PET-OMAD-S (machine-learned potential) run on AgScTe2 (space group P-3m1) finished: unit cell volume (4 atoms) = 100.5 Å³, volume per atom = 25.12 Å³